When Cs4YNp3S8 (R-3m) is calculated with r2SCAN+rVV10, the electrons per atom (filled shells, S 3p) is 4.8 and the band centre from the valence band top (filled shells, S 3p) is -3.25 eV.

We ran r²SCAN on CaRu2GeP (I4mm) and found that its electrons per atom (filled shells, Ru 4d) is 7.6, its band centre from the Fermi level (filled shells, Ru 4d) is -2.52 eV, its electrons per atom (filled shells, Ge 4s) is 1.4, its band centre from the Fermi level (filled shells, Ge 4s) is -9.05 eV, its electrons per atom (filled shells, Ge 4p) is 2.9 and its band centre from the Fermi level (filled shells, Ge 4p) is -3.58 eV.

When C6H3Cl2OTl (C2) is calculated with r2SCAN+rVV10, the electrons per atom (filled shells, C 2p) is 2.7, the band centre from the valence band top (filled shells, C 2p) is -5.23 eV, the electrons per atom (filled shells, O 2p) is 4.7, the band centre from the valence band top (filled shells, O 2p) is -3.59 eV, the electrons per atom (filled shells, Cl 3p) is 5.0 and the band centre from the valence band top (filled shells, Cl 3p) is -3.73 eV.

When CaGdNi2Al4 (Amm2) is calculated with r²SCAN, the electrons per atom (filled shells, Gd 5d) is 2.3, the band centre from the Fermi level (filled shells, Gd 5d) is -2.16 eV, the electrons per atom (filled shells, Gd 4f) is 7.0, the band centre from the Fermi level (filled shells, Gd 4f) is -5.26 eV, the electrons per atom (filled shells, Ni 3d) is 8.9 and the band centre from the Fermi level (filled shells, Ni 3d) is -2.12 eV.

When Ti10AuSb5 (I422) is calculated with r²SCAN, the electrons per atom (filled shells, Ti 3d) is 3.0, the band centre from the Fermi level (filled shells, Ti 3d) is -1.48 eV, the electrons per atom (filled shells, Au 5d) is 9.5, the band centre from the Fermi level (filled shells, Au 5d) is -5.70 eV, the electrons per atom (filled shells, Sb 5s) is 1.5 and the band centre from the Fermi level (filled shells, Sb 5s) is -10.60 eV.

We ran r²SCAN on Ba5Cu2In (I4/mcm) and found that its electrons per atom (filled shells, Ba 5p) is 6.0, its band centre from the Fermi level (filled shells, Ba 5p) is -14.53 eV, its electrons per atom (filled shells, Cu 3d) is 9.9, its band centre from the Fermi level (filled shells, Cu 3d) is -2.87 eV, its electrons per atom (filled shells, In 5s) is 1.7 and its band centre from the Fermi level (filled shells, In 5s) is -5.00 eV.

We ran r²SCAN on Sc3WB7 (Cmcm) and found that its electrons per atom (filled shells, Sc 3d) is 1.8, its band centre from the Fermi level (filled shells, Sc 3d) is -2.70 eV, its electrons per atom (filled shells, W 5d) is 4.8, its band centre from the Fermi level (filled shells, W 5d) is -4.01 eV, its electrons per atom (filled shells, B 2p) is 2.6 and its band centre from the Fermi level (filled shells, B 2p) is -4.27 eV.

When TaMnIrZn (I-4m2) is calculated with r²SCAN, the electrons per atom (filled shells, Zn 3d) is 9.9 and the band centre from the Fermi level (filled shells, Zn 3d) is -7.53 eV.

We ran r²SCAN on Hf6MoZn5 (Cmmm) and found that its electrons per atom (filled shells, Hf 5d) is 3.4, its band centre from the Fermi level (filled shells, Hf 5d) is -1.87 eV, its electrons per atom (filled shells, Mo 4d) is 5.6, its band centre from the Fermi level (filled shells, Mo 4d) is -1.61 eV, its electrons per atom (filled shells, Zn 3d) is 9.9 and its band centre from the Fermi level (filled shells, Zn 3d) is -7.23 eV.

When AgCrTiS4 (P2) is calculated with r²SCAN, the electrons per atom (filled shells, Ag 4d) is 9.8, the band centre from the valence band top (filled shells, Ag 4d) is -3.68 eV, the electrons per atom (filled shells, Cr 3d) is 4.7, the band centre from the valence band top (filled shells, Cr 3d) is -2.48 eV, the electrons per atom (filled shells, Ti 3d) is 2.6 and the band centre from the valence band top (filled shells, Ti 3d) is -3.41 eV.

We ran r2SCAN+U on CsBaCr3F12 (C2/c) and found that its electrons per atom (filled shells, F 2p) is 5.7 and its band centre from the valence band top (filled shells, F 2p) is -3.69 eV.

We ran r²SCAN on Au4Zn3 (R-3) and found that its electrons per atom (filled shells, Au 5d) is 9.8, its band centre from the Fermi level (filled shells, Au 5d) is -4.96 eV, its electrons per atom (filled shells, Zn 3d) is 10 and its band centre from the Fermi level (filled shells, Zn 3d) is -7.85 eV.

We ran r2SCAN+U on Na2NiVF7 (Imma) and found that its electrons per atom (filled shells, Ni 3d) is 8.1, its band centre from the valence band top (filled shells, Ni 3d) is -2.99 eV, its electrons per atom (filled shells, V 3d) is 2.9, its band centre from the valence band top (filled shells, V 3d) is -2.36 eV, its electrons per atom (filled shells, F 2p) is 5.7 and its band centre from the valence band top (filled shells, F 2p) is -4.74 eV.

We ran r²SCAN on TaCoIrPt (Pmmm) and found that its electrons per atom (filled shells, Pt 5d) is 8.8 and its band centre from the Fermi level (filled shells, Pt 5d) is -4.66 eV.

When lead fluoroberyllate (I41/amd) is calculated with r²SCAN, the electrons per atom (filled shells, Pb 6s) is 1.9, the band centre from the valence band top (filled shells, Pb 6s) is -3.76 eV, the electrons per atom (filled shells, Pb 6p) is 0.6, the band centre from the valence band top (filled shells, Pb 6p) is -3.44 eV, the electrons per atom (filled shells, F 2p) is 5.6 and the band centre from the valence band top (filled shells, F 2p) is -2.55 eV.

We ran r²SCAN on Ni2ZnSi2 (P-3m1) and found that its electrons per atom (filled shells, Ni 3d) is 9.0, its band centre from the Fermi level (filled shells, Ni 3d) is -2.98 eV, its electrons per atom (filled shells, Zn 3d) is 10, its band centre from the Fermi level (filled shells, Zn 3d) is -8.07 eV, its electrons per atom (filled shells, Si 3p) is 3.1 and its band centre from the Fermi level (filled shells, Si 3p) is -4.98 eV.

When BaMg2O3 (Immm) is calculated with r²SCAN, the electrons per atom (filled shells, Ba 5p) is 5.9, the band centre from the valence band top (filled shells, Ba 5p) is -10.97 eV, the electrons per atom (filled shells, O 2p) is 5.5 and the band centre from the valence band top (filled shells, O 2p) is -1.61 eV.

When Sc6AsS5 (C2/m) is calculated with r²SCAN, the electrons per atom (filled shells, S 3p) is 4.8 and the band centre from the Fermi level (filled shells, S 3p) is -5.61 eV.

When La3Ni2Ga4 (C2/m) is calculated with r²SCAN, the electrons per atom (filled shells, Ga 4s) is 1.2, the band centre from the Fermi level (filled shells, Ga 4s) is -6.23 eV, the electrons per atom (filled shells, Ga 4p) is 2.2 and the band centre from the Fermi level (filled shells, Ga 4p) is -2.01 eV.

We ran r2SCAN+rVV10 on C16H16ClNO2S (P-1) and found that its electrons per atom (filled shells, C 2p) is 2.9, its band centre from the valence band top (filled shells, C 2p) is -5.00 eV, its electrons per atom (filled shells, H 1s) is 0.7, its band centre from the valence band top (filled shells, H 1s) is -5.81 eV, its electrons per atom (filled shells, O 2p) is 4.8 and its band centre from the valence band top (filled shells, O 2p) is -3.60 eV.

When PdCuGa6 (C2/m) is calculated with r²SCAN, the electrons per atom (filled shells, Ga 4p) is 2.0 and the band centre from the Fermi level (filled shells, Ga 4p) is -3.78 eV.

When C12H13NOS (P21) is calculated with r2SCAN+rVV10, the electrons per atom (filled shells, C 2p) is 2.8, the band centre from the valence band top (filled shells, C 2p) is -4.88 eV, the electrons per atom (filled shells, H 1s) is 0.7, the band centre from the valence band top (filled shells, H 1s) is -5.32 eV, the electrons per atom (filled shells, O 2p) is 4.6 and the band centre from the valence band top (filled shells, O 2p) is -3.78 eV.

When rhombohedral erbium oxyfluoride is calculated with r²SCAN, the electrons per atom (filled shells, Er 5d) is 1.1, the band centre from the valence band top (filled shells, Er 5d) is -2.61 eV, the electrons per atom (filled shells, O 2p) is 4.9, the band centre from the valence band top (filled shells, O 2p) is -1.19 eV, the electrons per atom (filled shells, F 2p) is 5.6 and the band centre from the valence band top (filled shells, F 2p) is -4.03 eV.

When NbV2Sn (P4/mmm) is calculated with r²SCAN, the electrons per atom (filled shells, Sn 5p) is 3.0 and the band centre from the Fermi level (filled shells, Sn 5p) is -3.56 eV.